Calculated properties

When tetragonal ZrRh2Cu in P4/mmm is calculated with PBEsol, the conventional cell volume is 57.94 Å³, the number of formula units Z is 1 and the volume per atom is 14.48 Å³.